r2SCAN predicts that RhV in Cmmm, orthorhombic has a bulk modulus of 226 GPa.